- MnPbH2Cl8 (C2/m, No. 12): r2SCAN+U+rVV10 ΔE to next VB (same spin) 0.00 eV